## Zr$_3$NbSi$_4$ in No. 6
r2SCAN+SOC results
calculated band gap: 0.0 eV

## Y$_3$Ag$_3$Bi$_4$ in No. 220
r2SCAN+rVV10 results
number of 6p electrons per bismuth atom in filled states: 3.8
centre of gravity of the occupied Bi 6p states with respect to the top of the valence band: -2.46 eV

## Ti$_6$CuZn in No. 123
r2SCAN meta-GGA results
Ti 3d partial density of states at the Fermi level per eV per Ti atom: 1.37
Cu 3d partial density of states at the Fermi level per eV per Cu atom: 0.23
Zn 3d partial density of states at the Fermi level per eV per Zn atom: 0.026

## Zn$_3$Cr$_4$(PO$_4$)$_6$ in No. 2
r2SCAN+U results
single-crystal elastic constant C11: 330 GPa
single-crystal elastic constant C12: 88.7 GPa
single-crystal elastic constant C13: 75.2 GPa
single-crystal elastic constant C22: 233 GPa
single-crystal elastic constant C23: 112 GPa
single-crystal elastic constant C33: 211 GPa

## Na2FeAtO6 in P21/c
HSE06 hybrid DFT results
maximum magnitude of the atomic-sphere moment μ(Fe): 3.98 μ_B

## CaPt$_2$Si$_2$ in No. 139
r2SCAN meta-GGA results
imaginary part of the interband dielectric function at 3 eV: 5.4
imaginary part of the interband dielectric function at 5 eV: 5.3

## IrSn in No. 164, Y$_{\mathrm{Ir}}$ defect, 1 in every 18 substituted
r2SCAN meta-GGA results
a-axis length: 3.992 angstrom
cell length c: 5.732 angstrom
average bond length at the dopant site (8 nearest neighbors): 2.960 angstrom
lattice volume change on a per-atom basis: 1.854 %

## Ti$_6$Ga$_2$O in No. 225
MACE-MPA-0 (machine-learned potential) results
isotropic aggregate V$_P$: 6.295 km/s
aggregate shear-wave velocity V$_S$: 2.925 km/s
Debye temperature from elastic wave velocities: 396.8 K

## Bi(HSeO3)(SeO3) in Cc, Pb on Bi's site
DD-RSH-CAM results
remark: further charges may be stable
transition level ε(+1/-1) measured from the VBM: 1.91 eV
transition level ε(+1/-1) measured down from the CBM: 4.27 eV

## Nd2BiN in P4/nmm
r2SCAN+rVV10 results
Nd 5d partial density of states at the Fermi level per eV per Nd atom: 0.090
Bi 6s partial density of states at the Fermi level per eV per Bi atom: 0.001
Bi 6p partial density of states at the Fermi level per eV per Bi atom: 0.20
N 2p partial density of states at the Fermi level per eV per N atom: 0.078

## BaGe$_3$ in No. 194
r2SCAN meta-GGA results
volume-normalised absorption cross-section of a small spherical particle in water over 400–700 nm: 9.9 μm²/μm³
volume-normalised absorption cross-section of a small spherical particle in water over 700–1350 nm: 3.2 μm²/μm³

## BaIn$_{11}$ in No. 141
r2SCAN meta-GGA results
(ρλ)_max (worst transport axis): 22.9 ×10⁻¹⁶ Ω m²

## KV$_4$O$_{10}$ in No. 63
r2SCAN+D4 results
V spin moment: 0.24 μ_B

## ZnGeN2 in I-42d
HSE06 hybrid DFT results
calculated band gap: 3.0 eV
experimental value: ZnGeN2 (Pna21): band gap = 3.4 eV (direct)

## monoclinic Sr$_2$ScSbO$_6$
r2SCAN meta-GGA results
static dielectric constant κ: 19
experimental value: Sr2ScSbO6 (tetragonal): static permittivity = 12.5 (at 1 MHz)

## Na$_2$PdP$_2$O$_7$ in No. 15, Na$_{\mathrm{Pd}}$ defect, at the chemical potential limit most favorable to the defect
r2SCAN with HSE06 band edges results
remark: further charges may be stable
energy of formation for net charge 0 with the electron chemical potential at the VBM: 0.99 eV
energy of formation for net charge -1 with the electron chemical potential at the VBM: 2.48 eV

## ScCoSm2O6 in P21/c, #14, magnesium substituting for samarium, at the allowed chemical potentials that minimize its formation energy
r2SCAN with HSE06 band edges results
remark: further charges may be stable
defect formation energy E^f for a mid-gap Fermi level: 1.11 eV

## AgAuZnAl in No. 216
r2SCAN meta-GGA results
plasma frequency: 8.42 eV
RMS Fermi velocity: 15.4 ×10⁵ m/s
ρ·λ: 10.7 ×10⁻¹⁶ Ω m²

## Hf$_2$W$_2$N$_3$ in No. 44, (010) plane strained biaxially by -3%, remaining dimensions unchanged
r2SCAN meta-GGA results
calculated band gap: 0.0 eV

## a-La$_{0.49}$Si$_{0.39}$Al$_{0.12}$O$_{1.013}$N$_{0.455}$
HSE06 hybrid DFT results
remark: a learned potential made the glass
calculated E$_g$ (with band tails): 4.040 eV

## CoRhGe in No. 62, double counting: fixed, bands: r2scan, kelvin: 600
r2SCAN+DMFT at 600 K with a fixed double counting results
share of the density of states projected onto magnetic ions at the poorer gap edge in dynamical mean-field theory (0 if there is no gap or a wide band sets it): 0.00 %

## Ni$_8$Ga$_2$Sb in No. 12
r2SCAN meta-GGA results
electronic density of states at the Fermi level N(E$_F$): 0.81 per eV per atom

## Ag$_5$Ta$_3$F$_{20}$(110) in No. 35
r2SCAN meta-GGA results
remark: perhaps lowered by a distortion
E$_{surf}$: 0.2 J m⁻²

## BaVO$_3$ in No. 20
r2SCAN+U results
average electron effective mass: 4.10 m₀